Crystal & Symmetry & Case & expt. & Theory & Remark & Result \\
\hline
aluminum hafnium oxynitride glass (Al0.5Hf0.5O0.7N0.7) & - & - & - & r²SCAN+rVV10 & a learned potential made the glass & Cahill-Pohl minimum thermal conductivity at 300 K 1.1 W/(m K); Cahill-Pohl minimum thermal conductivity at high temperature 1.2 W/(m K); longitudinal speed of sound 5.59 km/s; transverse speed of sound 3.02 km/s \\
Ta2MnCoTe4 & No. 31 & double counting: fixed, bands: r2scan, kelvin: 600 & - & r²SCAN+DMFT at 600 K with a fixed double counting & - & magnetic ions' share of the states at the poorer edge of the gap by DMFT, taken as 0 if there is no gap or a wide band sets it 0.00 % \\
LaSbS3 & No. 14 & - & - & r²SCAN+rVV10 & - & energy above hull 36 meV/atom; cohesive energy 4.64 eV/atom; density 4.61 g/cm³; formation energy with spin-orbit coupling -1.389 eV/atom \\
Hf3Tl on amorphous SiO2 & - & - & - & r²SCAN & a learned potential made the glass & effective work function 3.90 eV; work function of the parted electrode 3.90 eV; unrelaxed work of separation 1.39 J/m² \\
NpCs2Br4Cl2 & No. 12 & - & - & r²SCAN+U & - & energy above hull 7 meV/atom; density 4.48 g/cm³ \\
alpha-GaAgO2 & No. 166 & - & - & r²SCAN+rVV10 & - & energy of formation -1.47 eV/atom \\
Al2FeO4 spinel & - & - & formation enthalpy = -1975 kJ/mol (cubic) & BLYP & - & energy of formation -2.57 eV/atom \\
BiBa3O6 & No. 14 & - & - & r²SCAN & - & elastic constant (C44) 28.8 GPa; elastic constant (C55) 24.9 GPa; elastic constant (C66) 32.9 GPa; elastic constant (C15) -7.1 GPa; elastic constant (C25) 10.0 GPa; elastic constant (C35) -6.1 GPa \\
PdLi25Te13 & No. 47 & - & - & r²SCAN & - & net moment 0.00 μB/atom \\
K3Ge(OH)S3·H2O & No. 2 & O monovacancy (VO), lattice site 2i, frac. coords [0.46, 0.51, 0.21] & - & DD-RSH-CAM & further charges may be stable & transition level above valence band (+2/0) 2.23 eV; transition level below conduction band (+2/0) 3.63 eV \\
K2SnCl6(100)/SnTe(100) & - & - & - & r²SCAN+rVV10 & - & work of separation 0.17 J/m²; shortest distance across 2.97 Å; interface dipole -0.80 eV \\
MoSe2 & No. 160 & - & - & perturbation theory (r²SCAN) & - & electronic permittivity, as AMSET was given it 13.0 \\